DFT results

Within DFT-r2SCAN, a-Ti$_{42}$Zr$_{22}$N$_{36}$ (remark: a learned potential made the glass) is found to have a Kubo–Greenwood electrical resistivity at room temperature of 252 uOhm cm.